Calculated properties

With r2SCAN, we obtain for SrBr2·H2O (Pnma) a static k value of 9.5.